HSE06 run on Cu4ZnAl [C2/m], (100) in-plane biaxial strain of -0.75% finished: density of electronic states g(E) within roughly 0.2 eV on either side of the Fermi level = 0.218 states/eV per atom, elastic strain energy = 1.038 meV atom⁻¹, average of the two in-plane principal stresses (tension taken as positive) = -1.719 GPa
r²SCAN run on PtNiSi [F-43m], fixed PtPdSi cell (remark: doubtful) finished: density of electronic states g(E) within roughly 0.2 eV on either side of the Fermi level = 0.574 states/eV per atom, average vF = 5.281 10⁵ m/s, maximum site-projected spin moment = 0.001 μ_B
WC run on Au7Si [Fm-3m] finished: density of electronic states g(E) within roughly 0.2 eV on either side of the Fermi level = 0.295 states/eV per atom
PBEsol run on ScNb3C2P2 [P3m1], +1% [1-100] uniaxial strain finished: density of electronic states g(E) within roughly 0.2 eV on either side of the Fermi level = 0.228 states/eV per atom, elastic strain energy = 1.185 meV atom⁻¹, σ_uniaxial (tensile > 0) = 2.814 GPa